DFT results

r²SCAN+rVV10 predicts that Ag2BaSnSe4(010) with a TaSi2(0001) overlayer (remark: this method failed a lab check: work of separation) has a work of separation of 1.27 J m⁻².

r²SCAN+rVV10 predicts that cubic GaN(110) with a Zr2N2S(0001) overlayer has a work of separation of 1.92 J m⁻², a shortest interatomic distance across the interface of 1.95 Å and an interface dipole barrier of -0.15 eV.